Calculated properties

formula; symmetry; case; method; result
potassium astatide; F-43m; -; MS-B86bl; theoretical E_g 3.88 eV
Ca3ZnGe5O14; P321; negative charge carriers (e⁻); HSE06 + spin-orbit coupling; "maximum PF/τ at 300 K 2.6 ×10¹⁰ W/(m K² s); maximum PF/τ at 600 K 7.1 ×10¹⁰ W/(m K² s); maximum PF/τ at 900 K 13 ×10¹⁰ W/(m K² s)"
La2HfN2Te2; I4/mmm; -; r2SCAN meta-GGA; effective LO phonon energy ħω_LO 37 meV
ZrAlSb2; Amm2; -; r2SCAN meta-GGA; bulk modulus B_0 82 GPa
V5GeSi2; I4/mcm; -; r2SCAN meta-GGA; "mean Bader atomic volume of vanadium 11.1 Å³; mean Bader atomic volume of germanium 18.6 Å³; mean Bader atomic volume of silicon 15.9 Å³"
Er2O2(CN2); P-3m1; negative charge carriers (e⁻); HSE06 hybrid DFT; "maximum PF/τ at 300 K 3.7 ×10¹⁰ W/(m K² s); maximum PF/τ at 600 K 10 ×10¹⁰ W/(m K² s); maximum PF/τ at 900 K 18 ×10¹⁰ W/(m K² s)"
BaFe4As4; P4/mmm; double counting: fixed, bands: r2scan, kelvin: 600; r2SCAN+DMFT at 600 K with a fixed double counting, paramagnetic; "paramagnetic DMFT band gap 0.0 eV; largest screened local moment along one axis from paramagnetic DMFT 0.60 μB; largest DMFT instantaneous on-site magnetic moment (z component) 1.85 μB"
Ag2ZnSiTe4; I-4; fixed Na2ZnSiTe4 cell; r2SCAN meta-GGA; effective mass of electrons 0.11 m₀